First-principles data

Q: What does DFT (PBEsol) give for Nb7Ge (space group Pm-3, No. 200)?
A: The Poisson's ratio (Hill average) is 0.329, the longitudinal speed of sound in a polycrystal is 5.667 km/s, the transverse speed of sound in a polycrystal is 2.863 km/s and the elastic Debye temperature is 369.7 K.

Task: estimate the DFT (PBEsol) result for MgAu2Al (space group Fm-3m, No. 225).
Answer: Poisson's ratio (Hill average) 0.379, longitudinal speed of sound in a polycrystal 3.745 km/s, transverse speed of sound in a polycrystal 1.654 km/s and elastic Debye temperature 218.0 K